Simulation summary

Within r²SCAN+rVV10, trigonal Ga6Sn2GeSe9 in P31m is found to have a crystal density of 5.01 g cm⁻³, a signed distance to the hull of all other phases (positive above) of 58 meV/atom and an E_coh per atom of 3.52 eV/atom.